First-principles data

When the (11-20) surface of CoPdNi5 (R3m) (3.8 Å film) is calculated with PBEsol+DMFT, the Sommerfeld coefficient is 249.34 mJ/(mol K²).